r2SCAN with HSE06 band edges run on NaI3O8 (P-4), Cl at the O position (ClO), Wyckoff position 4h (0.27, 0.43, 0.79) finished: emission linewidth at 300 K for hole capture by the -1 charge state = 0.57 eV
DD-RSH-CAM run on LiTaO3 (lithium metatantalate) (Pnma), H at an interstitial site (H_i) finished: (+/-) defect level above the top of the valence band = 4.69 eV, (+/-) defect level below the bottom of the conduction band = 0.74 eV
hybrid DFT (HSE06) run on NaAlO2 (P63/mmc), on the lattice of AgAlO2 finished: theoretical energy band gap = 3.21 eV
r2SCAN+rVV10 run on SrSnSe2 (P4/mmm) finished: B_0 = 51 GPa